Simulation summary

Compound, Symmetry, Method, Result
MgCsF3, "Pm-3m, #221", r2SCAN meta-GGA, rms vibrational amplitude of cesium along a single axis at T = 298 K 0.087 Å; rms vibrational amplitude of magnesium along a single axis at T = 298 K 0.084 Å; rms vibrational amplitude of fluorine along a single axis at T = 298 K 0.097 Å
KCo(HCO2)3, C2/c, r²SCAN+U, rms vibrational amplitude of potassium along a single axis at T = 298 K 0.140 Å; rms vibrational amplitude of cobalt along a single axis at T = 298 K 0.107 Å; rms vibrational amplitude of hydrogen along a single axis at T = 298 K 0.237 Å; rms vibrational amplitude of carbon along a single axis at T = 298 K 0.129 Å; rms vibrational amplitude of oxygen along a single axis at T = 298 K 0.142 Å
CdZr4(PO4)6, R-3, r2SCAN meta-GGA, rms vibrational amplitude of cadmium along a single axis at T = 298 K 0.114 Å; rms vibrational amplitude of zirconium along a single axis at T = 298 K 0.070 Å; rms vibrational amplitude of phosphorus along a single axis at T = 298 K 0.075 Å; rms vibrational amplitude of oxygen along a single axis at T = 298 K 0.113 Å
Mn3Sr2Sb2O2, "I4/mmm, #139", r2SCAN meta-GGA, rms vibrational amplitude of strontium along a single axis at T = 298 K 0.096 Å; rms vibrational amplitude of manganese along a single axis at T = 298 K 0.098 Å; rms vibrational amplitude of antimony along a single axis at T = 298 K 0.091 Å; rms vibrational amplitude of oxygen along a single axis at T = 298 K 0.100 Å
Ga2CuAsSe2, "I-4m2, #119", r2SCAN meta-GGA, rms vibrational amplitude of copper along a single axis at T = 298 K 0.125 Å; rms vibrational amplitude of gallium along a single axis at T = 298 K 0.095 Å; rms vibrational amplitude of arsenic along a single axis at T = 298 K 0.087 Å; rms vibrational amplitude of selenium along a single axis at T = 298 K 0.092 Å
Sr2Mn2OSe2F2, I4/mmm, r2SCAN meta-GGA, rms vibrational amplitude of strontium along a single axis at T = 298 K 0.102 Å; rms vibrational amplitude of manganese along a single axis at T = 298 K 0.115 Å; rms vibrational amplitude of oxygen along a single axis at T = 298 K 0.141 Å; rms vibrational amplitude of selenium along a single axis at T = 298 K 0.097 Å; rms vibrational amplitude of fluorine along a single axis at T = 298 K 0.104 Å
langbeinite-type K2Ni2S3O12, -, r²SCAN+U, rms vibrational amplitude of potassium along a single axis at T = 298 K 0.143 Å; rms vibrational amplitude of nickel along a single axis at T = 298 K 0.086 Å; rms vibrational amplitude of sulfur along a single axis at T = 298 K 0.078 Å; rms vibrational amplitude of oxygen along a single axis at T = 298 K 0.134 Å
MgSrBaP2, "Cmc21, #36", r²SCAN+rVV10, rms vibrational amplitude of barium along a single axis at T = 298 K 0.109 Å; rms vibrational amplitude of strontium along a single axis at T = 298 K 0.097 Å; rms vibrational amplitude of magnesium along a single axis at T = 298 K 0.101 Å; rms vibrational amplitude of phosphorus along a single axis at T = 298 K 0.096 Å
Al2CoMn, "P4/mmm, #123", r2SCAN meta-GGA, rms vibrational amplitude of manganese along a single axis at T = 298 K 0.066 Å; rms vibrational amplitude of cobalt along a single axis at T = 298 K 0.064 Å; rms vibrational amplitude of aluminum along a single axis at T = 298 K 0.067 Å
olivine Fe2GeS4, -, r2SCAN meta-GGA, rms vibrational amplitude of iron along a single axis at T = 298 K 0.104 Å; rms vibrational amplitude of germanium along a single axis at T = 298 K 0.086 Å; rms vibrational amplitude of sulfur along a single axis at T = 298 K 0.092 Å
AuAgSe, "P21, #4", r²SCAN+rVV10, rms vibrational amplitude of silver along a single axis at T = 298 K 0.158 Å; rms vibrational amplitude of gold along a single axis at T = 298 K 0.136 Å; rms vibrational amplitude of selenium along a single axis at T = 298 K 0.133 Å
Mg2Sc3CrS8, R-3m, r2SCAN meta-GGA, rms vibrational amplitude of magnesium along a single axis at T = 298 K 0.099 Å; rms vibrational amplitude of scandium along a single axis at T = 298 K 0.095 Å; rms vibrational amplitude of chromium along a single axis at T = 298 K 0.084 Å; rms vibrational amplitude of sulfur along a single axis at T = 298 K 0.092 Å
InNaCs2F6, "Fm-3m, #225", r2SCAN meta-GGA, rms vibrational amplitude of cesium along a single axis at T = 298 K 0.118 Å; rms vibrational amplitude of sodium along a single axis at T = 298 K 0.119 Å; rms vibrational amplitude of indium along a single axis at T = 298 K 0.091 Å; rms vibrational amplitude of fluorine along a single axis at T = 298 K 0.129 Å
AlSiS3, "P-31m, #162", r²SCAN+rVV10, rms vibrational amplitude of aluminum along a single axis at T = 298 K 0.099 Å; rms vibrational amplitude of silicon along a single axis at T = 298 K 0.088 Å; rms vibrational amplitude of sulfur along a single axis at T = 298 K 0.093 Å
K2TeS3, P21/c, r²SCAN+rVV10, rms vibrational amplitude of potassium along a single axis at T = 298 K 0.168 Å; rms vibrational amplitude of tellurium along a single axis at T = 298 K 0.152 Å; rms vibrational amplitude of sulfur along a single axis at T = 298 K 0.162 Å
Ta2MgO6, "Pbcn, #60", r2SCAN meta-GGA, rms vibrational amplitude of magnesium along a single axis at T = 298 K 0.074 Å; rms vibrational amplitude of tantalum along a single axis at T = 298 K 0.057 Å; rms vibrational amplitude of oxygen along a single axis at T = 298 K 0.073 Å